DFT results

Task: estimate the r2SCAN meta-GGA result for Rh3Ti2Y in P4/mmm, no. 123.
Answer: formation energy relative to the convex hull 11 meV/atom, cohesive energy (E_coh) 5.79 eV per atom, DOS at E_F 0.62 per eV per atom, bare electronic specific heat coefficient γ 8.76 mJ/(mol K²) and mass density 8.29 g/cm³

Q: What does r2SCAN meta-GGA give for LaCm2N3 in C2/m?
A: The formation energy relative to the convex hull is 22 meV/atom, the cohesive energy (E_coh) is 5.85 eV per atom, the DOS at E_F is 0.07 per eV per atom, the bare electronic specific heat coefficient γ is 0.19 ×10⁻⁴ k_B/K per atom, the mass density is 11.1 g/cm³ and the net magnetisation is 14 μB per formula unit.